Simulation summary

Ca2CoAlO5 (P1) was studied in r²SCAN+U, where its magnetization equals 0.33 T.
Co2 Fe1 Mn1 (Imm2) was studied in r2SCAN, where its magnetization equals 2.43 T and its DOS spin polarization at E_F equals -33 %.
Ba1 Pa1 Se4 Tl2 (P2/m) was studied in r²SCAN+rVV10, where its magnetization equals 0.045 T and its DOS spin polarization at E_F equals 100 %.
Ca4NiPt (C2/c) was studied in r2SCAN, where its magnetization equals 0.010 T and its DOS spin polarization at E_F equals -4 %.
Within r2SCAN, Nb1 Pd9 Zr2 (P4/mmm) is found to have a magnetization of 0.073 T and a DOS spin polarization at E_F of 76 %.
Within r²SCAN+U, NaAlCrF6 (Imma) is found to have a magnetization of 0.41 T.
Within r2SCAN, Ir2 Mg1 Sr2 (C2/c) is found to have a magnetization of 0.037 T and a DOS spin polarization at E_F of -13 %.
Within r2SCAN, Ge1 Ni5 (C2/m) is found to have a magnetization of 0.33 T and a DOS spin polarization at E_F of -55 %.
Within r2SCAN, Fe2 Mg1 Y2 (Cmmm) is found to have a magnetization of 0.42 T and a DOS spin polarization at E_F of -29 %.
Cs2NaGdCl6 (Fm-3m) was studied in r²SCAN+rVV10, where its magnetization equals 0.27 T.
Within r2SCAN, Ba5 Si3 (P4/ncc) is found to have a magnetization of 0.007 T and a DOS spin polarization at E_F of 52 %.
Within r2SCAN, C6 Cs2 Fe1 Li1 N6 (Fm-3m) is found to have a magnetization of 0.040 T.
Fe5 Ge1 Rh6 (P2/m) was studied in r2SCAN, where its magnetization equals 1.54 T and its DOS spin polarization at E_F equals -34 %.
Within r²SCAN+U+rVV10, Ag1 Br4 Co1 Tl1 (I-4) is found to have a magnetization of 0.16 T.
Within r²SCAN+U, Ce1 Cl6 Li1 Sr1 (P-31c) is found to have a magnetization of 0.045 T.
Within r2SCAN, Ni15RhZn4 (P4/mmm) is found to have a magnetization of 0.45 T and a DOS spin polarization at E_F of -61 %.